GeO2 [P21/c]
functional: HSE06
calculated E$_{gap}$: 3.88 eV
observed: GeO2 (amorphous): optical gap 5.63 eV

hexagonal Sc$_{6}$Se$_{5}$S [P$\bar{6}$2m, #189]
functional: r²SCAN+rVV10
remark: doubtful: it includes the strain energy of another functional's geometry
formation energy: -1.89 eV per atom

monoclinic In$_{3}$GaAs$_{3}$Sb [Pm, #6], +0.75% [001] uniaxial strain
functional: r²SCAN
lowest zone-centre optic mode frequency (negative when imaginary): 36.15 cm⁻¹

monoclinic Ag$_{5}$CuF$_{8}$ [Cm, #8]
functional: r²SCAN+U
formation energy: -1.34 eV per atom

rhombohedral CsYSe$_{2}$ [R$\bar{3}$m, #166]
functional: r²SCAN-L
hole effective mass (harmonic mean over directions): 0.517 m_0

Sr0.933Ag0.067O [Fm-3m], random alloy
functional: r²SCAN
cell volume per atom: 16.9 Å^3/atom

Cmce BaB$_{2}$Se$_{6}$(001)/F$\bar{4}$3m SiGe(110) heterojunction
functional: r²SCAN+rVV10 with HSE06 band edges
valence band offset (BaB$_{2}$Se$_{6}$ relative to SiGe): -1.47 eV
conduction band offset (BaB$_{2}$Se$_{6}$ relative to SiGe): 0.11 eV

Fm-3m K2O(111) on Fddd Ag2SO4(001)
functional: r²SCAN+rVV10 with HSE06 band edges
valence band offset (K$_{2}$O relative to Ag$_{2}$SO$_{4}$): 1.88 eV
conduction band offset (K$_{2}$O relative to Ag$_{2}$SO$_{4}$): 1.93 eV

cubic TiNi$_{12}$Si$_{3}$ [Im$\bar{3}$m, #229]
functional: r²SCAN
square root of the Fermi-surface average of v_F²: 2.27 10⁵ m/s
plasma frequency along the a axis: 2.41 eV
ω$_{p}$ (E ∥ b): 2.41 eV
plasma frequency along the c axis: 2.41 eV

trigonal CaAs$_{2}$O$_{6}$ [P$\bar{3}$1m, #162], substitutional Mo on the As site (MoAs)
functional: HSE06
charge-state transition level (+/0) referenced to the VBM: 2.80 eV
charge-state transition level (+/0) under the CBM: 2.91 eV
charge-state transition level (0/-) referenced to the VBM: 4.50 eV
charge-state transition level (0/-) under the CBM: 1.21 eV

ZrTiO4 [I41md]
functional: r²SCAN
hole effective mass in the ab plane: 1.8 m_0
m$_{h}$* along c: 2.6 m_0

tetragonal IrGaAl$_{4}$ [I4$_{1}$/amd, #141]
functional: r²SCAN
average Bader charge of Ir: -4.69 e
average Bader charge of Ga: -2.42 e
average Bader charge of Al: 1.78 e

rhombohedral GeP$_{2}$S$_{6}$ [R3, #146]
functional: r²SCAN+rVV10
formation energy: -0.26 eV per atom

BaHf(BO3)2 [R-3c], O vacancy
functional: DD-RSH-CAM
remark: further charges may be stable
charge-state transition level (2+/0) referenced to the VBM: 5.25 eV
charge-state transition level (2+/0) under the CBM: 3.43 eV
charge-state transition level (0/-) referenced to the VBM: 7.00 eV
charge-state transition level (0/-) under the CBM: 1.68 eV
charge-state transition level (-/2-) referenced to the VBM: 7.50 eV
charge-state transition level (-/2-) under the CBM: 1.18 eV

tetragonal AuInSe$_{2}$ [I$\bar{4}$2m, #121]
functional: r²SCAN and r²SCAN+rVV10
static ε$_{r}$: 10.3

tetragonal Ba$_{2}$CaMg$_{3}$Sn$_{4}$ [P$\bar{4}$m2, #115]
functional: r²SCAN
average interband contribution to Im(ε) in the 800–2500 nm range: 9.2